First-principles data

1. Ba3Dy4O9 in R32: r²SCAN Miller's delta 0.012 pm/V